Q: What does r2SCAN + SOC give for holes in Sr2LuNbO6 (P21/c)?
A: The peak thermoelectric power factor per relaxation time at 300 K is 16 ×10¹⁰ W/(m K² s), the peak thermoelectric power factor per relaxation time at 600 K is 20 ×10¹⁰ W/(m K² s) and the peak thermoelectric power factor per relaxation time at 900 K is 19 ×10¹⁰ W/(m K² s).